orthorhombic InPd5Sc2 (space group Pbam) by r2SCAN → quadrupole coupling size (In) 62.5 MHz, highest NQR line (In) 9.90 MHz
Ba2MnPd3As4 (space group P-4m2) by r2SCAN → quadrupole coupling size (Mn) 15.5 MHz, highest NQR line (Mn) 4.65 MHz
tetragonal CuLaPO (space group P4/nmm) by r2SCAN → quadrupole coupling size (Cu) 1.60 MHz, highest NQR line (Cu) 0.798 MHz, field gradient Vzz (P) 0.33 ×10²¹ V/m², field gradient's asymmetry (P) 0.00, field gradient Vzz (O) 1.03 ×10²¹ V/m², field gradient's asymmetry (O) 0.00
orthorhombic AlZrFe2 (space group Pmma) by r2SCAN → quadrupole coupling size (Al) 6.42 MHz, highest NQR line (Al) 1.89 MHz
MnCu6Zn (space group C2/m) by r2SCAN → quadrupole coupling size (Zn) 2.13 MHz, highest NQR line (Zn) 0.639 MHz
KNaAl2H8 (space group R-3m) by r2SCAN → quadrupole coupling size (Na) 1.55 MHz, highest NQR line (Na) 0.775 MHz, field gradient Vzz (Al) 0.025 ×10²¹ V/m², field gradient's asymmetry (Al) 0.00, quadrupole coupling size (Al) 0.088 MHz, highest NQR line (Al) 0.026 MHz
monoclinic CoNiP2S6 (space group C2) by r²SCAN+rVV10 → quadrupole coupling size (Co) 114 MHz, highest NQR line (Co) 24.4 MHz, field gradient Vzz (P) -1.31 ×10²¹ V/m², field gradient's asymmetry (P) 0.13
monoclinic PuKRb2F6 (space group P2_1/c) by r²SCAN+U → quadrupole coupling size (K) 1.36 MHz, highest NQR line (K) 0.690 MHz